DFT results

## K₂NaSb (P6₃/mmc)
r²SCAN results
cell volume (8 atoms): 299.8 Å³

## Mo₂InC (P6₃/mmc)
GGA-PBEsol results
cell volume: 114.5 Å³
number of formula units Z: 2

## NiPb (P4/nmm)
r²SCAN results
cell volume: 249.7 Å³
number of formula units Z: 6
volume per atom: 20.81 Å³

## V₆CuNi (Pm3̄)
HSE12 results
cell volume (8 atoms): 99.31 Å³

## InAl4Sb5 (R3m)
r²SCAN results
cell volume (hexagonal axes, 30 atoms): 918.6 Å³

## ordered Hf₀.₅Ti₀.₅O₂ (P4̄2₁m)
SevenNet-0 (machine-learned potential) results
cell volume: 140.5 Å³
number of atoms in the cell: 12

## Ag7Cu (Fmmm)
GGA-PBEsol results
cell volume: 513.6 Å³
number of formula units Z: 4

## BN (F-43m)
WC results
cell volume (Z = 4): 46.82 Å³

## monoclinic NiP2 (C2/c)
BEEF-vdW results
cell volume (Z = 4): 181.4 Å³

## Ti₃SiO₈ (P2/m)
rigid-ion Morse (force field) results
cell volume: 119.0 Å³
number of atoms in the cell: 12
volume per atom: 9.914 Å³

## Si₄ON₄H₂ (Cmc2₁)
r2SCAN+D4 results
cell volume: 508.6 Å³
number of atoms in the cell: 44

## TlLuTe₂ (R3̄m)
PET-OMat-S (machine-learned potential) results
cell volume (hexagonal axes): 411.1 Å³
number of atoms in the cell: 12
volume per atom: 34.26 Å³